Computed values

| Crystal | Space group | Functional | Result |
|---|---|---|---|
| ordered Sr$_{0.5}$Ca$_{0.5}$F | R$\bar{3}$m, #166 | r²SCAN | mean phonon frequency (Sr) 119 cm-1; mean phonon frequency (Ca) 161 cm-1; mean phonon frequency (F) 228 cm-1 |
| pyrite-type RuTe$_2$ | - | r²SCAN | mean phonon frequency (Ru) 189 cm-1; mean phonon frequency (Te) 152 cm-1 |
| NaBr·2H$_2$O | P2$_1$/c, #14 | r2SCAN+rVV10 | mean phonon frequency (Na) 180 cm-1; mean phonon frequency (O) 356 cm-1; mean phonon frequency (H) 1637 cm-1; mean phonon frequency (Br) 80 cm-1 |
| CaSeO3 | Pnma | r²SCAN | mean phonon frequency (Ca) 209 cm-1; mean phonon frequency (Se) 255 cm-1; mean phonon frequency (O) 412 cm-1 |
| Fe6Ga5 | C2/m | r²SCAN | mean phonon frequency (Fe) 195 cm-1; mean phonon frequency (Ga) 160 cm-1 |
| Mg$_7$Si$_8$O$_{24}$ | C2/m, #12 | r²SCAN | mean phonon frequency (Mg) 328 cm-1; mean phonon frequency (Si) 601 cm-1; mean phonon frequency (O) 520 cm-1 |
| Cu$_3$PSe$_3$S | Cm, #8 | r²SCAN | mean phonon frequency (Cu) 120 cm-1; mean phonon frequency (P) 323 cm-1; mean phonon frequency (Se) 156 cm-1; mean phonon frequency (S) 268 cm-1 |
| SmLiO$_2$ | P2$_1$/c, #14 | r²SCAN | mean phonon frequency (Li) 430 cm-1; mean phonon frequency (Sm) 146 cm-1; mean phonon frequency (O) 380 cm-1 |